Computed values

| Formula | Symmetry | Method | Result |
|---|---|---|---|
| D019 YMg₃ | No. 194 | DFT-r2SCAN | conventional cell volume (Z = 2) 200.5 Å³ |
| Hf₃N₄ (hafnium(IV) nitride) | No. 12 | DFT-r2SCAN | conventional cell volume 183.8 Å³; number of atoms in the cell 14 |
| weberite calcium pyroantimonate | - | DFT-HSE06 | conventional cell volume (Z = 4) 557.9 Å³ |
| AlIn₃S₂Se₄ | No. 8 | DFT-r2SCAN | conventional cell volume 644.6 Å³; number of formula units Z 2; volume per atom 32.23 Å³ |
| Ti₃BO | No. 63 | DFT-r2SCAN | conventional cell volume 229.4 Å³; number of atoms in the cell 20 |
| ordered BeZnSe₀.₅S₁.₅ | No. 5 | PET-OMAD-S (machine-learned potential) | conventional cell volume 274.6 Å³; number of atoms in the cell 16 |
| Pd₆AuAg | No. 123 | r²SCAN+SOC | conventional cell volume 123.7 Å³; number of formula units Z 1 |
| TiRhZn | P4mm | r²SCAN+rVV10 | conventional cell volume 86.10 Å³; number of formula units Z 2; volume per atom 14.35 Å³ |